DFT results

Within DFT (r2SCAN), defect chalcopyrite CoGa2S4 is found to have an average spin moment per Co atom including induced moments of 3 μ_B.

Within hybrid DFT (HSE06), tetragonal Sr3Mn2O6 (space group I4/mmm) is found to have a magnitude of the largest Mn magnetic moment within atomic spheres of 3.14 μ_B and a magnitude of the largest O magnetic moment within atomic spheres of 0.14 μ_B.